DFT results

Crystal  Symmetry  Functional  Result
KCaCdBr$_{5}$  No. 15  r2SCAN+rVV10  cell volume V 1104 Å³; number of atoms in the cell 32
Y5Pd4Pt  P4/mmm  r2SCAN  cell volume V (10 atoms) 213.4 Å³; volume per atom 21.34 Å³
TaTiRu$_{3}$Co$_{3}$  No. 115  r2SCAN  cell volume V 103.5 Å³; number of formula units Z 1
InGaAl3N5  R3m  PBEsol  cell volume V (hexagonal axes) 348.2 Å³; number of atoms in the cell 30
CsTlCaSi4O10  P-1  r2SCAN+rVV10  cell volume V 538.9 Å³; number of atoms in the cell 34
PaTcSiH$_{2}$  No. 63  r2SCAN  cell volume V (20 atoms) 236.8 Å³
LiCa$_{2}$BiSe$_{4}$  No. 10  r2SCAN+rVV10  cell volume V 200.4 Å³; number of formula units Z 1; volume per atom 25.05 Å³
Cs2CdSnTe4  C2/c  HSE06  cell volume V 2874 Å³; number of formula units Z 8
SnSi$_{3}$Ge$_{4}$  No. 215  PBEsol  cell volume V 188.9 Å³; number of formula units Z 1
SrAuSb  No. 187  BEEF-vdW  cell volume V (9 atoms) 267.2 Å³; volume per atom 29.69 Å³
La$_{3}$InCu$_{4}$O$_{8}$  No. 166  PBEsol  cell volume V (hexagonal axes, 48 atoms) 803.8 Å³
ScMoO$_{4}$  No. 12  r2SCAN  cell volume V (Z = 4) 275.3 Å³